First-principles data

At the r²SCAN+U+rVV10 level, CoCl2·2H2O in No. 12 shows a magnitude of the O quadrupole coupling constant of 9.84 MHz, a highest NQR transition frequency for O of 2.80 MHz, a zz component of the H electric-field-gradient tensor in its principal axis system of 3.74 ×10²¹ V/m², a quadrupole asymmetry parameter for hydrogen of 0.14, a magnitude of the H quadrupole coupling constant of 0.258 MHz and a highest NQR transition frequency for H of 0.203 MHz.
At the DFT-r2SCAN level, LaBS3O12 in No. 15 shows a magnitude of the B quadrupole coupling constant of 0.466 MHz and a highest NQR transition frequency for B of 0.248 MHz.
At the DFT-r2SCAN level, LaIrAl intermetallic in No. 62 shows a magnitude of the Al quadrupole coupling constant of 3.01 MHz and a highest NQR transition frequency for Al of 0.880 MHz.
According to DFT-r2SCAN, lanthanum copper tin sulfide (LaCuSnS3) in No. 11 has a magnitude of the Cu quadrupole coupling constant of 19.1 MHz, a highest NQR transition frequency for Cu of 9.63 MHz, a zz component of the Sn electric-field-gradient tensor in its principal axis system of -2.84 ×10²¹ V/m² and a quadrupole asymmetry parameter for tin of 0.25.
At the DFT-r2SCAN level, zirconium molybdenum boride (ZrMo2B4) in No. 71 shows a magnitude of the Mo quadrupole coupling constant of 2.68 MHz and a highest NQR transition frequency for Mo of 0.728 MHz.
According to DFT-r2SCAN, ZrGa2Al3 intermetallic in No. 15 has a magnitude of the Ga quadrupole coupling constant of 24.0 MHz and a highest NQR transition frequency for Ga of 13.1 MHz.
According to r²SCAN+U, NaNi2IO6 in No. 146 has a magnitude of the I quadrupole coupling constant of 15.5 MHz and a highest NQR transition frequency for I of 4.65 MHz.
According to r²SCAN+rVV10, Ca2InBi2 intermetallic in No. 194 has a magnitude of the In quadrupole coupling constant of 101 MHz and a highest NQR transition frequency for In of 16.8 MHz.